formula  space group  theory  volume of the unit cell (hexagonal axes, Z = 3) [Å³]
Cd2HfSnO6  R3, #146  DFT-PBE  389.7